First-principles data

- Cs3SrCd2Cl9 in P-3m1: r2SCAN+rVV10 heat of formation -2.14 eV atom⁻¹
- Si₂Al in P4/mmm, at the lattice parameters of Ga₂Al: AM05 density of states N(E) averaged over approximately EF ± 0.2 eV 0.492 states/eV per atom
- AgSb₂ in P3̄m1: r2SCAN density of states N(E) averaged over approximately EF ± 0.2 eV 0.407 states/eV per atom, intraband plasma frequency ωp (isotropic average) 7.128 eV, unscreened plasma energy in the basal plane 7.288 eV, c-axis Drude plasma frequency 6.794 eV, bulk resistivity × MFP, directional mean 11.53 10⁻¹⁶ Ω m², in-plane ρλ product 11.15 10⁻¹⁶ Ω m²
- LiZn₂F₅ in Cmcm: r2SCAN theoretical VBM–CBM gap 4.79 eV
- 3R-molybdenum diselenide in R3m: r2SCAN+rVV10 and r2SCAN electron Fröhlich parameter αe 0.026, e⁻ polaron binding energy 0.94 meV, polaron mass for electrons 0.63 m_e, valence-band Fröhlich constant 0.031, E_bind of the hole polaron 1.1 meV, polaron-renormalised hole mass 0.92 m_e
- Ba2YInS5 in Cmc21, (010) surface, ending in S over InS, from the bulk band edges: HSE06 surface electron affinity 3.97 eV
- α-bismuth oxide, geometry optimized with r2SCAN: LAK theoretical direct gap Eg^dir 3.13 eV [experimental value: Bi2O3 (β, tetragonal, P-421c): band gap 2.58 eV]
- zinc-blende GaAs in F-43m, Ni on Ga's site, in the growth that favours it most: r2SCAN with HSE06 band edges formation energy (charge +1, Fermi level at VBM) 1.43 eV, formation energy (charge 0, Fermi level at VBM) 1.40 eV, formation energy (charge -1, Fermi level at VBM) 1.78 eV, formation energy (charge -2, Fermi level at VBM) 3.00 eV, formation energy (charge -3, Fermi level at VBM) 4.83 eV
- ScZrGa in P6₃/mmc: r2SCAN plasma frequency ωp 1.79 eV, root-mean-square Fermi velocity 2.32 ×10⁵ m/s, ρ·λ 37.8 ×10⁻¹⁶ Ω m², ħω_p,min 1.70 eV, largest principal plasma frequency 1.97 eV, resistivity–mean free path product along the best axis 34.0 ×10⁻¹⁶ Ω m²
- MoSi2-type Zr2Pd in I4/mmm, neutral Pd vacancy, Pd-rich: r2SCAN defect formation energy (no ionic relaxation) 2.31 eV, change in net magnetic moment 0.0 μB
- BaPt₄B in P6/mmm: r2SCAN reflection dip wavelength λ_dip 420 nm, R at the reflectance dip 46 %
- AgBiSCl₂ in Cmcm, electron carriers: r2SCAN with spin–orbit coupling (remark: The undoped crystal's own electrons and holes change the coefficient by 10 μV/K or more up to 10¹⁸ per cm³ at 900 K, and the second set's often at heavier doping and lower temperature too. Those values hang on the gap, and on giving electrons and holes the same relaxation time. r2SCAN usually makes a gap too narrow. HSE06 gives these bands a gap of 1.55 eV) largest ratio of power factor to scattering time at 300 K 6.9 ×10¹⁰ W/(m K² s), largest ratio of power factor to scattering time at 600 K 14 ×10¹⁰ W/(m K² s), largest ratio of power factor to scattering time at 900 K 20 ×10¹⁰ W/(m K² s)
- Pt2NiAgCo8 in P2/m, -1% uniaxial strain along [010]: HISS theoretical VBM–CBM gap 0.00 eV
- rutile tin dioxide, interstitial nitrogen (Nᵢ) diffusion, singly positive, unpaired electrons: 2: RPA+ on r2SCAN's orbitals (remark: If the spin changes on the way, to 0 unpaired electrons, the barrier in r2SCAN could be as low as 1.06 eV; If the spin changes on the way, to 0 unpaired electrons, the barrier in HSE06 could be as low as 1.03 eV; this method missed its lab check) Em along [1 1̄ 0] 1.25 eV
- pyrope (Mg₃Al₂Si₃O₁₂), silicon-site phosphorus: r2SCAN with HSE06 band edges (1+/0) donor level above the valence band 5.78 eV, (1+/0) donor level below the conduction band 1.27 eV
- La₆GeSb₂S₃ in C2/m: r2SCAN+rVV10 magnitude of the Sb quadrupole coupling constant 26.8 MHz, frequency of the uppermost Sb NQR line 7.50 MHz
- SrMg₃Ga in P2₁/m, (100)-oriented surface, top layer Mg, then Sr: r2SCAN work function Φ 3.05 eV
- TaMnNiPt in Pmmm: r2SCAN (remark: metallic, and in good metals electrons carry most of the heat) bulk/shear modulus ratio 1.85, longitudinal sound velocity vL 4.99 km/s, sound velocity vT (shear mode) 2.80 km/s, average speed of sound 3.11 km/s, Debye temperature 386 K, lower limit of lattice thermal conductivity 1.0 W/m·K
- Zr₃TiO₈ in I4̄2m, zirconium-site manganese, Wyckoff 4d, x = 0, y = 0.5, z = 0.25: r2SCAN with HSE06 band edges E_ZPL (electron capture, initial charge 0) 2.73 eV, dFC (electron capture, initial charge state 0) 1.17 eV, average phonon energy for electron capture in charge state 0 65 meV, Huang–Rhys factor (lower bound) for electron capture in the 0 charge state 18.0, classical barrier for nonradiative electron capture in the 0 charge state 0.53 eV, emission peak energy for radiative electron capture in charge state 0 1.56 eV
- Y-124 (Y-124): PBE+D3 heat of formation -1.70 eV atom⁻¹
- HfRu₂Cu in P4/mmm: r2SCAN heat of formation -0.24 eV atom⁻¹
- BeZn₂CdSe₄ in P4̄2m: PBEsol Debye temperature derived from elastic moduli 269.9 K
- CaCoN in P4₂/mmc, at 600 kelvin: r2SCAN 50% thermal conductivity accumulation frequency 134 1/cm, 90% thermal conductivity accumulation frequency 318 1/cm
- Mg2RhGa6 in P-3m1: r2SCAN occupation n_4d per Rh atom 8.5, occupied Rh 4d band center relative to the Fermi level -2.86 eV, occupation n_4s per Ga atom 1.1, occupied Ga 4s band center relative to the Fermi level -6.67 eV, occupation n_4p per Ga atom 2.3, occupied Ga 4p band center relative to the Fermi level -4.08 eV
- K₂Ca₃Rh₉P₇ in P6̄: r2SCAN+rVV10 heat of formation -0.80 eV atom⁻¹
- Ba₂Fe₃PdAs₄ in P4₂/mcm: r2SCAN elastic shear modulus 32 GPa, E 81 GPa
- L12 VPt₃, under uniaxial strain of +2% in the [111] direction, other dimensions fixed: HSE06 (remark: without LO-TO splitting) highest Γ-point phonon frequency 196 1/cm
- Y2CuAu in Fm-3m: rSCAN density of states N(E) averaged over approximately EF ± 0.2 eV 0.527 states/eV per atom, average electron speed at the Fermi level 4.884 10⁵ m/s
- LiScNiPb in F4̄3m: HSE06 theoretical VBM–CBM gap 0.50 eV
- Cu₂CdSiSeS₃ in Cm, copper vacancy, under the most favorable growth conditions for the defect: r2SCAN with HSE06 band edges defect formation enthalpy with the Fermi energy at midgap 0.26 eV
- Rb2MnO3 in Cmcm, at 300 K: r2SCAN+U third- to second-order force ratio F3/F2 in percent at classical thermal displacements 21, 4ph percentage of the scattering rate of heat-carrying modes 20, percentage contribution of tunneling to thermal conductivity 13
- Cd₃Se₂S in Cc: r2SCAN+rVV10 single-crystal elastic constant C46 -6.9 GPa